Simulation summary

zinc blende ZnS; GGA-PBE; unit-cell volume (8 atoms) 161.4 Å³